1. ZrPd$_2$Al (No. 71): hybrid DFT (HSE06) volume of the conventional unit cell (8 atoms) 132.4 Å³, volume per atom 16.55 Å³
2. InSbS (No. 8): r²SCAN+rVV10 unit cell volume (Z = 4) 333.0 Å³
3. scheelite-type yttrium orthovanadate (No. 88): DFT (r2SCAN) unit cell volume (Z = 4) 283.9 Å³
4. RbTlO$_2$ (No. 194): r²SCAN+rVV10 unit-cell volume 132.0 Å³, number of atoms in the cell 8, volume per atom 16.50 Å³
5. Tm3FeSi3 (C2/m): DFT (r2SCAN) unit-cell volume (Z = 4) 533.1 Å³
6. BaPtAuBi$_2$ (No. 11): PET-OMAD-S (machine-learned potential) cell volume (10 atoms) 266.3 Å³, volume per atom 26.63 Å³
7. C$_{16}$H$_{16}$N$_2$ (No. 9): r²SCAN+rVV10 volume of the conventional unit cell 1204 Å³, number of formula units Z 4
8. AlGa$_3$N$_2$AsP (No. 8): MACE-MPA-0 (machine-learned potential) cell volume 256.8 Å³, number of atoms in the cell 16, volume per atom 16.05 Å³
9. ScSnSbS5 (P63mc): r²SCAN+rVV10 unit-cell volume 380.2 Å³, number of atoms in the cell 16, volume per atom 23.76 Å³
10. Ca2Ru4Ge2AsP (Amm2): DFT (LDA) unit cell volume 337.0 Å³, number of formula units Z 2
11. VMo$_6$ (No. 166): DFT (r2SCAN) unit-cell volume (hexagonal axes, Z = 3) 320.8 Å³
12. platinum difluoride (No. 136): MACE-MPA-0 (machine-learned potential) (remark: doubtful: it relaxed to a cell whose proportions differ from the given one's by over 8%) unit cell volume (6 atoms) 89.61 Å³
13. B11 TiCu: HISS conventional cell volume 56.50 Å³, number of atoms in the cell 4, volume per atom 14.12 Å³
14. BaSiS3 (Pnma): r²SCAN+rVV10 volume of the unit cell 482.0 Å³, number of formula units Z 4, volume per atom 24.10 Å³
15. ordered Sn$_{0.5}$Ge$_{0.5}$ (No. 186): DFT-PBEsol volume of the conventional unit cell 113.8 Å³, number of atoms in the cell 4, volume per atom 28.44 Å³
16. Cs$_2$Fe$_2$HfO$_3$(PO$_4$)$_2$ (No. 155): hybrid DFT (HSE06) volume of the conventional unit cell (hexagonal axes) 893.2 Å³, number of atoms in the cell 54